Computed values

1. Rb2LiCl3 [P4/nmm]: r2SCAN+rVV10 magnetic moment 0.00 μB per formula unit
2. MgMn2O4 [I41/a]: LAK (remark: not the ground state) net magnetic moment 8.00 μB/formula unit
3. KBaNbMoO6 [Fddd]: r2SCAN meta-GGA magnetic moment 0.00 μB/formula unit
4. HfNb3O6 [R-3]: HSE06 hybrid DFT magnetic moment 0.00 μB per formula unit
5. Ag2SrSiSe4 [I222]: r2SCAN meta-GGA total magnetic moment per formula unit 0.00 μB
6. Ni3Al2Si [P4/mmm]: r2SCAN meta-GGA magnetic moment per formula unit 0.00 μB
7. Y2MnAgC [P4/mmm]: r2SCAN meta-GGA total magnetic moment 0.00 μB per formula unit
8. Ca2SnSiO4Br2 [P-1]: r2SCAN+rVV10 net moment per formula unit 0.00 μB